Within r²SCAN, hexagonal Nb<sub>3</sub>ZnC<sub>2</sub> in P6<sub>3</sub>/mmc is found to have a bulk modulus K of 195 GPa.
rhombohedral CsPt<sub>2</sub>Se<sub>3</sub> in R-3m (T/K = 300) was studied in r2SCAN+rVV10, where its κ<sub>ph</sub> equals 2.5 W m-1 K-1, its lattice contribution to thermal conductivity in the isotopically pure limit equals 2.6 W m-1 K-1, its lattice thermal conductivity κ<sub>L</sub> for 100 nm grains equals 1.8 W m-1 K-1, its thermal diffusivity due to phonons equals 1.8 mm²/s, its isochoric heat capacity per unit volume equals 1.42 MJ/(m³ K) and its heat-capacity-weighted anharmonic phonon linewidth as a percentage of frequency equals 0.83.
Within r2SCAN + spin-orbit coupling, cubic MoFe<sub>4</sub>Ru in F-43m is found to have a Mo orbital moment for magnetization along the a axis of -0.046 μ_B, a Fe orbital moment for magnetization along the a axis of 0.076 μ_B and a Ru orbital moment for magnetization along the a axis of 0.071 μ_B.
monoclinic KTlGeO<sub>4</sub> in P2<sub>1</sub>/m was studied in r²SCAN, where its calculated energy gap equals 1.63 eV.
Within optB88-vdW, a (110)-oriented surface of tetragonal RuIr<sub>4</sub> in I4/m (17.1 Å thick film) is found to have an E<sub>vac</sub> − E<sub>F</sub> of 5.15 eV.
Within HSE, a La–Zr defect pair (La<sub>Hf</sub>–Zr<sub>Hf</sub>) in orthorhombic HfO<sub>2</sub> in Pca2<sub>1</sub> (remark: the host may rearrange around La_Hf–Zr_Hf(+2); another spin is within 0.1 eV) is found to have a total spin moment for q = +2 of 3 μ_B.
Electrons as charge carriers in orthorhombic Ca<sub>2</sub>Nb<sub>2</sub>O<sub>7</sub> in Cmc2<sub>1</sub> was studied in HSE06 + spin-orbit coupling, where its thermoelectric power at 900 K and a carrier density of 1e+18 cm⁻³ equals -742 μV/K, its thermoelectric power at 900 K and a carrier density of 1e+19 cm⁻³ equals -544 μV/K, its thermoelectric power at 900 K and a carrier density of 1e+20 cm⁻³ equals -346 μV/K and its thermoelectric power at 900 K and a carrier density of 1e+21 cm⁻³ equals -150 μV/K.
Within r2SCAN + spin-orbit coupling, tetragonal CaAg<sub>2</sub>O<sub>4</sub> in I4<sub>1</sub>/a (remark: The undoped crystal's own electrons and holes change the coefficient by 10 μV/K or more up to 10¹⁸ per cm³ at 900 K, and the second set's often at heavier doping and lower temperature too. Those values hang on the gap, and on giving electrons and holes the same relaxation time. r2SCAN usually makes a gap too narrow. HSE06 gives these bands a gap of 2.48 eV) is found to have a Seebeck tensor component S<sub>aa</sub> at 900 K without doping of -480 μV/K and a Seebeck coefficient along c at zero doping and T = 900 K of -346 μV/K.
A (101)-oriented surface of orthorhombic Sr<sub>2</sub>GdO<sub>4</sub> in Pbam (top layer O, then O and Sr) was studied in r²SCAN, where its isotropic surface stress f (tensile positive) equals -0.2 N/m.
monoclinic Co<sub>4</sub>PdS<sub>8</sub> in C2/m was studied in r²SCAN, where its solar absorptance of an opaque sample equals 52 %, its light transmittance τ<sub>v</sub> of a 10 nm layer equals 28 %, its hyperbolic bandwidth equals 0.00 eV and its mean interband ε″ (800–2500 nm) equals 25.
Within SCAN, monoclinic In<sub>2</sub>AlPTe<sub>3</sub> in Cm (remark: doubtful: it includes the strain energy of another functional's geometry) is found to have a heat of formation of -0.40 eV atom⁻¹.
Y2MgIr4Si3 in P-4m2 was studied in r²SCAN, where its principal EFG component V<sub>zz</sub> at the Y site equals 4.19 ×10²¹ V/m², its asymmetry parameter of the electric field gradient at Y equals 0.13, its principal EFG component V<sub>zz</sub> at the Mg site equals -0.04 ×10²¹ V/m², its asymmetry parameter of the electric field gradient at Mg equals 0.00, its absolute value of the nuclear quadrupole coupling constant of magnesium equals 0.197 MHz and its highest pure quadrupole resonance frequency of magnesium equals 0.059 MHz.
Within r²SCAN, tetragonal SrLa<sub>2</sub>Au in P4mm is found to have a D(E<sub>F</sub>) with spin-orbit interaction of 0.88 per eV per atom.
Within r²SCAN, cubic Sc<sub>12</sub>Co<sub>6</sub>Si in Im-3 is found to have a heat of formation of -0.23 eV atom⁻¹.
tetragonal Ti<sub>2</sub>ZnAl in P4/mmm was studied in PBEsol+DMFT, where its maximum long-time d-shell magnetic moment in the paramagnetic phase equals 0.358 μ_B, its largest equal-time local magnetic moment of any d shell equals 1.714 μ_B and its quasiparticle mass renormalisation equals 1.398.
Se incorporated on the In site (Se<sub>In</sub>) in amorphous O<sub>60</sub>In<sub>40</sub> (arithmetic mean over sites) was studied in HSE (remark: this method missed its lab check; a learned potential made the glass), where its vertical trap level above the valence band edge for q = +2 → +1 equals 1.65 eV, its E<sub>C</sub> − E<sub>t</sub>, vertical transition +2 → +1 equals 0.45 eV, its vertical trap level above the valence band edge for q = 0 → +1 equals 0.53 eV and its E<sub>C</sub> − E<sub>t</sub>, vertical transition 0 → +1 equals 1.58 eV.